Simulation summary

* KMgPdCl6 (C2): r2SCAN+rVV10 E above hull 60 meV atom⁻¹, cohesion energy 3.21 eV atom⁻¹, mass density 2.68 g cm⁻³
* M'-lutetium orthotantalate: HSE06+BSE (remark: doubtful) electron–hole binding energy of the lowest direct excitonic state 1.271 eV, energy of the first bright exciton 5.253 eV, BSE refractive index at 589 nm 2.136